Calculated properties

According to PBEsol+DMFT, hexagonal Hf₆Pb₂Rh (No. 189) (+1% uniaxial strain along [0001]) has an electronic heat capacity coefficient of 16.974 mJ/(mol K²).

According to PBEsol+DMFT, rhombohedral NiPt (No. 166) (+0.5% biaxial strain in the (11-20) plane) has an electronic heat capacity coefficient of 24.50 mJ/(mol K²). When unstrained Pt0.5Ni0.5 (alloy, disordered fcc, Fm-3m) is measured, the Sommerfeld coefficient is 12.81 mJ/(mol K²) (polycrystal, disordered, low-temperature specific heat).

At the PBEsol+DMFT level, a (112̄0)-cut slab of C₄Ta₃Ti (about 8 Å thick ({110} on the underlying cubic axes)) shows an electronic heat capacity coefficient of 6.592 mJ/(mol K²).

According to PBEsol+DMFT, cubic KO₃Ru (No. 221) has an electronic heat capacity coefficient of 13.900 mJ/(mol K²).

At the PBEsol+DMFT level, orthorhombic Co₂NiSi₂Ti (No. 31) shows an electronic heat capacity coefficient of 16.194 mJ/(mol K²).

According to PBEsol+DMFT, cubic CoV (No. 221) (-0.5% uniaxial strain along [110]) has an electronic heat capacity coefficient of 25.38 mJ/(mol K²).

At the PBEsol+DMFT level, WRh2Al (P4/mmm) (remark: doubtful: differences from other cells or methods may come from unequal k-meshes, smearings or other settings) shows an electronic heat capacity coefficient of 2.564 mJ/(mol K²).

At the PBEsol+DMFT level, hexagonal InPd₆Sb (No. 187) shows an electronic heat capacity coefficient of 7.016 mJ/(mol K²).